DFT results

We ran HSE06+D3 on As2K2NiTa (P-4m2) (remark: relaxed again to a c axis 6% shorter than its try's) and found that its HSE06 bulk modulus is 21 GPa, its G_HSE06 is 12 GPa and its modulus of elasticity (HSE06) is 30 GPa. When AsCdSb (I212121) is calculated with HSE06+D3, the HSE06 bulk modulus is 42 GPa, the G_HSE06 is 22 GPa, the modulus of elasticity (HSE06) is 57 GPa, the K/G is 1.89 and the modulus of rigidity for the most compliant shear plane and direction is 8.2 GPa.